DFT results

r²SCAN predicts that the 189Os Mössbauer spectrum of Li₃OsCl₈ (space group C222, #21) has an Os isomer shift relative to a ¹⁸⁹Ir source of 0.24 mm/s.
r²SCAN gives the 189Os Mössbauer spectrum of PrOs₂ (space group Fd3̄m, #227) an Os isomer shift relative to a ¹⁸⁹Ir source of -1.36 mm/s.
r²SCAN predicts that the 189Os Mössbauer spectrum of LaOsN₃ (space group P2₁/c, #14) has an Os isomer shift relative to a ¹⁸⁹Ir source of -2.55 mm/s.
r²SCAN gives the 189Os Mössbauer spectrum of Na₃NiOs₂O₉ (space group P3̄m1, #164) an Os isomer shift relative to a ¹⁸⁹Ir source of -1.25 mm/s.